Computed values

crystal	space group	theory	result
orthorhombic Ga$_3$PtBa	Cmcm	r²SCAN+rVV10	unit-cell volume 426.2 Å³; number of formula units Z 4
Rb3Ca2Br6F	I4/mmm	r²SCAN+rVV10	cell volume V (Z = 2) 828.5 Å³; volume per atom 34.52 Å³